Computed values

Compound  Symmetry  System  Method  Remark  Result
AgCuSb2  P-3m1, No. 164  -  r2SCAN  -  lowest optical phonon frequency at Γ (imaginary shown as negative) 54.88 cm^-1
TiCu2Al  P4mm, No. 99  -  EAM (force field)  doubtful: it relaxed to a cell whose proportions differ from the given one's by over 8%  lowest optical phonon frequency at Γ (imaginary shown as negative) 151.5 cm^-1
Cd2BeSeTe2  I-4m2, No. 119  -  PET-OMat-S (machine-learned potential)  -  lowest optical phonon frequency at Γ (imaginary shown as negative) 42.11 cm^-1; orientation-averaged phonon thermal conductivity at 300 K 5.969 W/(m·K); κ_lat ⊥ c at 300 K 6.539 W/(m·K); orientation-averaged phonon thermal conductivity at 300 K for isotopically pure material 6.124 W/(m·K)
ordered PtGe0.5Si0.5  P4mm, No. 99  -  MACE-MPA-0 (machine-learned potential)  -  lowest optical phonon frequency at Γ (imaginary shown as negative) 75.05 cm^-1
TaAgCuAl  P4mm  -  PBEsol  -  lowest optical phonon frequency at Γ (imaginary shown as negative) 107.2 cm^-1; 300 K lattice-scattering resistivity in the basal plane 9.326 μΩ·cm; phonon-limited electrical resistivity ρc at 300 K 14.67 μΩ·cm; electronic MFP λe (T = 300 K) 14.48 nm
Sn3Si2GeSe12  P2, No. 3  at 2.5 GPa  PBE  -  lowest optical phonon frequency at Γ (imaginary shown as negative) -35.66 cm^-1
ZnTe  P6222  -  PBE+D3  doubtful: the result may have an error that comes from the set-up or the analysis  lowest optical phonon frequency at Γ (imaginary shown as negative) 74.77 cm^-1
WO3  P4/nmm  +3% uniaxial strain along [110]  PBE  -  lowest optical phonon frequency at Γ (imaginary shown as negative) -346.5 cm^-1
NaCl-type BaS  -  biaxially strained by +1.5% in the (111) plane  PBEsol  -  lowest optical phonon frequency at Γ (imaginary shown as negative) 139.3 cm^-1; orientation-averaged phonon thermal conductivity at 300 K 6.677 W/(m·K); κ_lat ⊥ c at 300 K 6.631 W/(m·K); c-axis phonon thermal conductivity κph at T = 300 K 6.769 W/(m·K); orientation-averaged phonon thermal conductivity at 300 K for isotopically pure material 6.706 W/(m·K)
TeMoO6  P4/mmm, No. 123  -  CHGNet 0.3.0 (machine-learned potential)  -  lowest optical phonon frequency at Γ (imaginary shown as negative) -158.4 cm^-1
cubic SrCl2  -  -  LDA  -  lowest optical phonon frequency at Γ (imaginary shown as negative) 160.5 cm^-1
antiperovskite Ti3InC  Pm-3m, No. 221  using the Ti3AlC cell parameters  PET-OMat-S (machine-learned potential)  -  lowest optical phonon frequency at Γ (imaginary shown as negative) 177.2 cm^-1
cubic KMgCl3  -  -  PBEsol  -  lowest optical phonon frequency at Γ (imaginary shown as negative) 54.91 cm^-1
δ-NbH2  -  uniaxial strain ε = +2.4% along [001]  PBEsol  -  lowest optical phonon frequency at Γ (imaginary shown as negative) 1098 cm^-1; 300 K lattice-scattering resistivity in the basal plane 12.69 μΩ·cm; phonon-limited electrical resistivity ρc at 300 K 10.78 μΩ·cm; λep 0.406; electronic MFP λe (T = 300 K) 7.182 nm
LiBe2Ge2  P4/nmm, No. 129  -  PET-MAD-S 1.6 (machine-learned potential)  -  lowest optical phonon frequency at Γ (imaginary shown as negative) 72.93 cm^-1
InCu2Sb  P-6m2, No. 187  -  PET-OMat-S (machine-learned potential)  -  lowest optical phonon frequency at Γ (imaginary shown as negative) 107.7 cm^-1